SrCo<sub>2</sub>Ge<sub>2</sub> [I4/mmm] by HSE -> unit cell volume 172.2 Å³, number of atoms in the cell 10
calcium monohydride [R-3m] by rev-vdW-DF2 -> unit-cell volume (hexagonal axes, Z = 6) 240.5 Å³
Zr<sub>3</sub>TiSe<sub>8</sub> [Cmmm] by GGA-PBEsol -> unit cell volume 598.7 Å³, number of atoms in the cell 24
Mg2V5B12 [R-3m] by GGA-PBEsol -> unit-cell volume (hexagonal axes, Z = 3) 490.2 Å³
InBP<sub>2</sub> [R3m] by GGA-PBEsol -> conventional cell volume (hexagonal axes, 12 atoms) 214.3 Å³
ScCu<sub>5</sub>Sb [P4/mmm] by PET-MAD-S 1.6 (machine-learned potential) -> unit cell volume 109.8 Å³, number of formula units Z 1, volume per atom 15.69 Å³
In4AlP5 [Imm2] by MACE-MPA-0 (machine-learned potential) -> cell volume 507.1 Å³, number of atoms in the cell 20, volume per atom 25.35 Å³
Ca2AsBr [R-3m] by r²SCAN -> unit cell volume (hexagonal axes) 339.8 Å³, number of atoms in the cell 12
defect chalcopyrite cadmium indium selenide [I-4] by PBE+D3(BJ) -> cell volume V (14 atoms) 400.7 Å³
TbNiAs [P-6m2] by r²SCAN -> unit cell volume (3 atoms) 54.81 Å³
BaSrTiNbO<sub>6</sub> [F-43m] by AM05 -> unit cell volume 512.8 Å³, number of formula units Z 4, volume per atom 12.82 Å³
MgZn<sub>2</sub>As<sub>2</sub> [P-3m1] by SevenNet-l3i5 (machine-learned potential) -> unit-cell volume 99.38 Å³, number of formula units Z 1
TaZr<sub>2</sub>Mn [Immm] by r²SCAN -> volume of the unit cell (Z = 2) 145.1 Å³
Pb2SSe [Pmn21] by MACE-MPA-0 (machine-learned potential) -> volume of the conventional unit cell 231.4 Å³, number of formula units Z 2, volume per atom 28.92 Å³
Ag<sub>5</sub>Pd [R32] by HSE -> unit cell volume (hexagonal axes) 309.9 Å³, number of atoms in the cell 18
CsZr<sub>2</sub>N<sub>3</sub> [P6<sub>3</sub>/mmc] by r²SCAN -> volume of the conventional unit cell 187.7 Å³, number of atoms in the cell 12
cesium alanate [F-43m] by SCAN0 -> cell volume 496.6 Å³, number of atoms in the cell 24, volume per atom 20.69 Å³
Mn<sub>2</sub>GeCl<sub>6</sub> [C2/m] by r2SCAN+rVV10 -> unit-cell volume (18 atoms) 424.1 Å³
bromine monochloride [Cmcm] by HSE06+D3 -> cell volume 262.1 Å³, number of formula units Z 4, volume per atom 32.76 Å³
In<sub>5</sub>Ga<sub>2</sub>Sb<sub>3</sub>As<sub>4</sub> [R3m] by GGA-PBEsol -> volume of the unit cell (hexagonal axes, Z = 3) 1229 Å³, volume per atom 29.26 Å³
In<sub>2</sub>SbSe [C2/m] by DFT-LDA -> cell volume V (Z = 2) 202.4 Å³
BiSBr [P21/m] by rVV10 -> conventional cell volume 184.3 Å³, number of formula units Z 2
BaVO<sub>3</sub>Br [Pnma] by r²SCAN -> conventional cell volume (Z = 4) 431.5 Å³, volume per atom 17.98 Å³
Si<sub>2</sub>H<sub>2</sub>Cl<sub>4</sub> [P2<sub>1</sub>/c] by DFT-LDA -> cell volume V 302.8 Å³, number of atoms in the cell 16